compound  space group  system  method  remark  result
Pb5Cu(SeO3)4Cl4  C2/c  -  r²SCAN  -  distance to the next valence band of its spin 0.00 eV
stannite CuZn2InSe4  -  -  r²SCAN  -  gap slope with pressure 57.5 meV/GPa; theoretical gap slope with log volume -3.65 eV; theoretical least direct gap slope with log volume -3.65 eV; hydrostatic bulk modulus 63.5 GPa
Sn(NH2)2F2  C2/m, No. 12  temp. 300 K  r2SCAN+rVV10  -  lattice thermal conductivity (a) 4.6 W/(m K); lattice thermal conductivity (c) 3.0 W/(m K)
TlSbH2F8  C2/m, No. 12  -  r2SCAN+rVV10  -  electrons per atom (filled shells, Sb 5p) 0.8; band centre from the valence band top (filled shells, Sb 5p) -4.82 eV; electrons per atom (filled shells, H 1s) 0.3; band centre from the valence band top (filled shells, H 1s) -6.10 eV; electrons per atom (filled shells, F 2p) 5.6; band centre from the valence band top (filled shells, F 2p) -2.83 eV
Rb2KLiBr4  Imma  -  r2SCAN+rVV10  -  energy above hull 67 meV/atom; cohesive energy 3.12 eV/atom; density 3.31 g/cm³
Ca2Pd2Ga  Immm, No. 71  -  r²SCAN  -  states at the Fermi level 0.43 per eV per atom
Ta5Fe  P4/mmm, No. 123  -  EAM (force field)  -  volume 16.6 Å³ per atom
Zr3Si (100) (P42/n)/TiO2 (112) (I41/amd) interface  -  -  r2SCAN+rVV10  this method failed a lab check: work of separation  work of separation 2.23 J/m²
ZrTa2C2  Immm, No. 71  -  SG4  -  volume 13.7 Å³ per atom
Ba2Au4Ga3Ge  P-4m2  -  r²SCAN  -  quadrupole coupling size (Ge) 34.7 MHz; highest NQR line (Ge) 5.79 MHz
Mg2Ni3Zn  R-3m, No. 166  -  r²SCAN  -  interband ε2 (3 eV) 10; interband ε2 (5 eV) 4.2
Ca5AgAu4  P4/mmm, No. 123  -  r²SCAN  -  unscreened plasma energy of free electrons 6.39 eV; lowest plasmon 10.68 eV; plasmonic quality −ε1/ε2 at 633 nm 0.74; sunlight absorbed by an opaque piece 30 %; daylight through a 10 nm film 51 %; width of hyperbolic range 0.00 eV
Ti4O5  I4/m, No. 87  -  r2SCAN+U  -  mean on site force constant (Ti) 238 N/m; mean on site force constant (O) 187 N/m
NiAuIn2  R3m, No. 160  -  HSE  without LO-TO splitting  top optical phonon 216 cm⁻¹
ScPt9Ga2  P4/mmm, No. 123  -  r²SCAN  -  states at Fermi level with spin-orbit coupling 0.66 per eV per atom
C8H16B2CaN4  Ccce, No. 68  -  r2SCAN+rVV10  -  mean Bader charge (Ca) 1.60 e; mean Bader charge (B) 1.79 e; mean Bader charge (C) 0.56 e; mean Bader charge (N) -1.34 e; mean Bader charge (H) -0.27 e
Ba2SiS4  P21/c  -  HSE  -  theoretical band gap 4.02 eV
MgCo6Ga6  Immm, No. 71  -  r²SCAN  -  field gradient Vzz (Mg) 0.33 ×10²¹ V/m²; field gradient's asymmetry (Mg) 0.91; quadrupole coupling size (Mg) 1.58 MHz; highest NQR line (Mg) 0.424 MHz
C15 HfNi2  Fd-3m  -  r²SCAN  metallic, and in good metals electrons carry most of the heat  electronic thermal conductivity by Wiedemann Franz at 300 K 13 W/(m K); bulk over shear modulus 2.06; longitudinal sound speed 5.14 km/s; transverse sound speed 2.79 km/s; mean sound speed 3.12 km/s; Debye temperature 390 K; minimum lattice thermal conductivity 1.1 W/(m K)
La2SiO4(CN2)  P21/c, No. 14  -  r²SCAN  -  field gradient Vzz (Si) -1.54 ×10²¹ V/m²; field gradient's asymmetry (Si) 0.68; field gradient Vzz (C) -4.18 ×10²¹ V/m²; field gradient's asymmetry (C) 0.04
Hf3Ti/a-ZrO2 gate stack  -  -  r2SCAN with HSE06 band edges  a learned potential made the glass; doubtful  hole barrier 4.166 eV
amorphous Ta68Y17Hf15 oxide  -  -  r2SCAN+rVV10  a learned potential made the glass  density 7.607 g/cm³; Young's modulus 104.519 GPa; mean coordination of the cations 5.978; mean bond length 2.054 Å; formation energy -3.264 eV/atom
K3In2P3  Cmcm, No. 63  -  r2SCAN+rVV10  -  energy of formation -0.51 eV per atom
Y3Sc2Ga2N7  R-3m, No. 166  in the Y3Sc2Al2N7 lattice  PBE0  -  theoretical smallest direct gap 2.573 eV